Computed values

CaAgAl (Pnma) by r²SCAN => PDOS(E_F) of calcium 3d orbitals per eV per atom of Ca 0.28, PDOS(E_F) of silver 4d orbitals per eV per atom of Ag 0.038, PDOS(E_F) of aluminum 3p orbitals per eV per atom of Al 0.45
orthorhombic GaCu2Y2 (Immm, No. 71) by r²SCAN => PDOS(E_F) of yttrium 4d orbitals per eV per atom of Y 0.93, PDOS(E_F) of copper 3d orbitals per eV per atom of Cu 0.089, PDOS(E_F) of gallium 4s orbitals per eV per atom of Ga 0.034, PDOS(E_F) of gallium 4p orbitals per eV per atom of Ga 0.41
orthorhombic Al2Sr (Imma, No. 74) by r²SCAN => PDOS(E_F) of strontium 4d orbitals per eV per atom of Sr 0.16, PDOS(E_F) of aluminum 3p orbitals per eV per atom of Al 0.13
SrCaNi2In4 (Amm2) by r²SCAN => PDOS(E_F) of strontium 4d orbitals per eV per atom of Sr 0.36, PDOS(E_F) of calcium 3d orbitals per eV per atom of Ca 0.29, PDOS(E_F) of nickel 3d orbitals per eV per atom of Ni 0.43, PDOS(E_F) of indium 5s orbitals per eV per atom of In 0.049, PDOS(E_F) of indium 5p orbitals per eV per atom of In 0.39
Mn2FeCo2IrAl2 (P-4m2) by r²SCAN => PDOS(E_F) of manganese 3d orbitals per eV per atom of Mn 0.45, PDOS(E_F) of iron 3d orbitals per eV per atom of Fe 1.14, PDOS(E_F) of cobalt 3d orbitals per eV per atom of Co 0.29, PDOS(E_F) of iridium 5d orbitals per eV per atom of Ir 0.48, PDOS(E_F) of aluminum 3p orbitals per eV per atom of Al 0.16
tetragonal PdAgTl2F6 (I4/m, No. 87) by r²SCAN => PDOS(E_F) of thallium 6s orbitals per eV per atom of Tl 0.00, PDOS(E_F) of thallium 6p orbitals per eV per atom of Tl 0.003, PDOS(E_F) of silver 4d orbitals per eV per atom of Ag 0.23, PDOS(E_F) of palladium 4d orbitals per eV per atom of Pd 0.54, PDOS(E_F) of fluorine 2p orbitals per eV per atom of F 0.085
orthorhombic La3GeSi (Pmmn, No. 59) by r²SCAN => PDOS(E_F) of lanthanum 5d orbitals per eV per atom of La 0.89, PDOS(E_F) of lanthanum 4f orbitals per eV per atom of La 0.091, PDOS(E_F) of germanium 4s orbitals per eV per atom of Ge 0.019, PDOS(E_F) of germanium 4p orbitals per eV per atom of Ge 0.15, PDOS(E_F) of silicon 3p orbitals per eV per atom of Si 0.12
Ba3Ga2NbO9 (P-3m1) by r²SCAN => PDOS(E_F) of barium 5d orbitals per eV per atom of Ba 0.022, PDOS(E_F) of gallium 4s orbitals per eV per atom of Ga 0.001, PDOS(E_F) of gallium 4p orbitals per eV per atom of Ga 0.006, PDOS(E_F) of niobium 4d orbitals per eV per atom of Nb 0.005, PDOS(E_F) of oxygen 2p orbitals per eV per atom of O 0.34
Sc6Ge2As3Te (C2/m) by r²SCAN => PDOS(E_F) of tellurium 5p orbitals per eV per atom of Te 0.087
trigonal Cr2NiTe6 (P-31m, No. 162) by r2SCAN+rVV10 => PDOS(E_F) of nickel 3d orbitals per eV per atom of Ni 0.23, PDOS(E_F) of chromium 3d orbitals per eV per atom of Cr 0.27, PDOS(E_F) of tellurium 5s orbitals per eV per atom of Te 0.008, PDOS(E_F) of tellurium 5p orbitals per eV per atom of Te 0.46
La2PdPt4Sn3 (P-4m2) by r²SCAN => PDOS(E_F) of lanthanum 5d orbitals per eV per atom of La 0.73, PDOS(E_F) of lanthanum 4f orbitals per eV per atom of La 0.12, PDOS(E_F) of palladium 4d orbitals per eV per atom of Pd 0.35, PDOS(E_F) of platinum 5d orbitals per eV per atom of Pt 0.36, PDOS(E_F) of tin 5s orbitals per eV per atom of Sn 0.044, PDOS(E_F) of tin 5p orbitals per eV per atom of Sn 0.60
monoclinic Zr8ON2 (C2/m, No. 12) by r²SCAN => PDOS(E_F) of zirconium 4d orbitals per eV per atom of Zr 0.69, PDOS(E_F) of oxygen 2p orbitals per eV per atom of O 0.046, PDOS(E_F) of nitrogen 2p orbitals per eV per atom of N 0.047